DFT results

| Compound | Symmetry | Theory | Result |
|---|---|---|---|
| Al2 C1 S1 | I4̄2d | r2SCAN | rms displacement along one axis at 0 K (Al) 0.048 Å; rms displacement along one axis at 0 K (C) 0.052 Å; rms displacement along one axis at 0 K (S) 0.046 Å |
| Ba1 Ca4 Co2 N4 | P4/ncc | r2SCAN | rms displacement along one axis at 0 K (Ba) 0.041 Å; rms displacement along one axis at 0 K (Ca) 0.048 Å; rms displacement along one axis at 0 K (Co) 0.043 Å; rms displacement along one axis at 0 K (N) 0.063 Å |
| Mg1 O6 Ru1 Sb1 | P4₂nm | r2SCAN | rms displacement along one axis at 0 K (Mg) 0.049 Å; rms displacement along one axis at 0 K (Ru) 0.029 Å; rms displacement along one axis at 0 K (Sb) 0.029 Å; rms displacement along one axis at 0 K (O) 0.053 Å |
| Rb₂S₂ (dirubidium disulfide) | P6̄2m | r2SCAN+rVV10 | rms displacement along one axis at 0 K (Rb) 0.055 Å; rms displacement along one axis at 0 K (S) 0.065 Å |
| Al1 Ge1 H1 Sr1 | P3m1 | r2SCAN | rms displacement along one axis at 0 K (Sr) 0.044 Å; rms displacement along one axis at 0 K (Al) 0.052 Å; rms displacement along one axis at 0 K (Ge) 0.044 Å; rms displacement along one axis at 0 K (H) 0.135 Å |
| O6 Sr1 Te1 V1 | P3̄1c | r2SCAN | rms displacement along one axis at 0 K (Sr) 0.043 Å; rms displacement along one axis at 0 K (V) 0.040 Å; rms displacement along one axis at 0 K (Te) 0.032 Å; rms displacement along one axis at 0 K (O) 0.058 Å |
| NiAsO4 | I41md | r2SCAN+U | rms displacement along one axis at 0 K (Ni) 0.034 Å; rms displacement along one axis at 0 K (As) 0.033 Å; rms displacement along one axis at 0 K (O) 0.052 Å |
| NbP (niobium monophosphide) | P6̄m2 | r2SCAN | rms displacement along one axis at 0 K (Nb) 0.031 Å; rms displacement along one axis at 0 K (P) 0.043 Å |
| Mg3 Mo1 N4 | Pmn2₁ | r2SCAN | rms displacement along one axis at 0 K (Mg) 0.051 Å; rms displacement along one axis at 0 K (Mo) 0.031 Å; rms displacement along one axis at 0 K (N) 0.053 Å |
| Ag1 Tb1 Te2 | P4̄2₁m | r2SCAN+rVV10 | rms displacement along one axis at 0 K (Ag) 0.053 Å; rms displacement along one axis at 0 K (Tb) 0.038 Å; rms displacement along one axis at 0 K (Te) 0.040 Å |
| As1 Mg1 Sb1 Sr2 | Cmc2₁ | r2SCAN+rVV10 | rms displacement along one axis at 0 K (Sr) 0.045 Å; rms displacement along one axis at 0 K (Mg) 0.060 Å; rms displacement along one axis at 0 K (Sb) 0.039 Å; rms displacement along one axis at 0 K (As) 0.045 Å |
| La3YSc4O12 | Pm | r2SCAN | rms displacement along one axis at 0 K (La) 0.034 Å; rms displacement along one axis at 0 K (Y) 0.038 Å; rms displacement along one axis at 0 K (Sc) 0.039 Å; rms displacement along one axis at 0 K (O) 0.058 Å |
| Ba1 Nb7 O9 | P4/mmm | r2SCAN | rms displacement along one axis at 0 K (Ba) 0.037 Å; rms displacement along one axis at 0 K (Nb) 0.031 Å; rms displacement along one axis at 0 K (O) 0.053 Å |
| Cr3 Ga1 Mn2 Se8 | R3̄m | r2SCAN | rms displacement along one axis at 0 K (Mn) 0.047 Å; rms displacement along one axis at 0 K (Ga) 0.047 Å; rms displacement along one axis at 0 K (Cr) 0.042 Å; rms displacement along one axis at 0 K (Se) 0.041 Å |
| KMgAs | P4/nmm | r2SCAN+rVV10 | rms displacement along one axis at 0 K (K) 0.064 Å; rms displacement along one axis at 0 K (Mg) 0.058 Å; rms displacement along one axis at 0 K (As) 0.044 Å |
| LaCo3O6 | C2/m | r2SCAN+U | rms displacement along one axis at 0 K (La) 0.035 Å; rms displacement along one axis at 0 K (Co) 0.032 Å; rms displacement along one axis at 0 K (O) 0.049 Å |
| Au1 F12 Sb2 Xe2 | P1̄ | r2SCAN+rVV10 | rms displacement along one axis at 0 K (Au) 0.040 Å; rms displacement along one axis at 0 K (Sb) 0.041 Å; rms displacement along one axis at 0 K (Xe) 0.049 Å; rms displacement along one axis at 0 K (F) 0.074 Å |
| NiSO₄ (nickel sulphate) | Pmn2₁ | r2SCAN+U | rms displacement along one axis at 0 K (Ni) 0.042 Å; rms displacement along one axis at 0 K (S) 0.039 Å; rms displacement along one axis at 0 K (O) 0.056 Å |
| La3 N11 Si6 | P4bm | r2SCAN | rms displacement along one axis at 0 K (La) 0.032 Å; rms displacement along one axis at 0 K (Si) 0.038 Å; rms displacement along one axis at 0 K (N) 0.052 Å |
| Fe1 Nb1 Ni2 O6 | R3 | r2SCAN+U | rms displacement along one axis at 0 K (Ni) 0.039 Å; rms displacement along one axis at 0 K (Fe) 0.039 Å; rms displacement along one axis at 0 K (Nb) 0.032 Å; rms displacement along one axis at 0 K (O) 0.053 Å |
| ordered SrTe₀.₂₅Se₀.₇₅ | P2/c | r2SCAN+rVV10 | rms displacement along one axis at 0 K (Sr) 0.044 Å; rms displacement along one axis at 0 K (Te) 0.039 Å; rms displacement along one axis at 0 K (Se) 0.045 Å |
| Ga1 Mn2 V1 | Fm3̄m | r2SCAN | rms displacement along one axis at 0 K (Mn) 0.043 Å; rms displacement along one axis at 0 K (V) 0.042 Å; rms displacement along one axis at 0 K (Ga) 0.041 Å |
| Fe7 Ir1 | Im3̄m | r2SCAN | rms displacement along one axis at 0 K (Fe) 0.039 Å; rms displacement along one axis at 0 K (Ir) 0.026 Å |
| Cu3 O6 V1 | Cmc2₁ | r2SCAN | rms displacement along one axis at 0 K (Cu) 0.046 Å; rms displacement along one axis at 0 K (V) 0.040 Å; rms displacement along one axis at 0 K (O) 0.062 Å |
| Na8 P4 Sn1 | Fd3̄m | r2SCAN | rms displacement along one axis at 0 K (Na) 0.076 Å; rms displacement along one axis at 0 K (Sn) 0.040 Å; rms displacement along one axis at 0 K (P) 0.057 Å |
| CsNa₃P₄O₁₂·4H₂O | Imm2 | r2SCAN | rms displacement along one axis at 0 K (Cs) 0.056 Å; rms displacement along one axis at 0 K (Na) 0.067 Å; rms displacement along one axis at 0 K (H) 0.148 Å; rms displacement along one axis at 0 K (P) 0.046 Å; rms displacement along one axis at 0 K (O) 0.070 Å |
| Ge2 Pd2 Sm1 | I4/mmm | r2SCAN | rms displacement along one axis at 0 K (Sm) 0.036 Å; rms displacement along one axis at 0 K (Pd) 0.041 Å; rms displacement along one axis at 0 K (Ge) 0.042 Å |
| Ba2 Cl7 Gd1 | P2₁/c | r2SCAN+rVV10 | rms displacement along one axis at 0 K (Ba) 0.043 Å; rms displacement along one axis at 0 K (Gd) 0.037 Å; rms displacement along one axis at 0 K (Cl) 0.062 Å |
| Ag1 Sc1 Se2 | P3̄m1 | r2SCAN | rms displacement along one axis at 0 K (Ag) 0.056 Å; rms displacement along one axis at 0 K (Sc) 0.049 Å; rms displacement along one axis at 0 K (Se) 0.043 Å |
| O8 Pd1 Sn2 Sr2 | C2/m | r2SCAN | rms displacement along one axis at 0 K (Sr) 0.040 Å; rms displacement along one axis at 0 K (Pd) 0.030 Å; rms displacement along one axis at 0 K (Sn) 0.031 Å; rms displacement along one axis at 0 K (O) 0.055 Å |
| 1T-Gd₂CCl₂ | - | r2SCAN+rVV10 | rms displacement along one axis at 0 K (Gd) 0.033 Å; rms displacement along one axis at 0 K (C) 0.064 Å; rms displacement along one axis at 0 K (Cl) 0.054 Å |
| r-boron monosulfide | R3̄m | r2SCAN+rVV10 | rms displacement along one axis at 0 K (B) 0.054 Å; rms displacement along one axis at 0 K (S) 0.044 Å |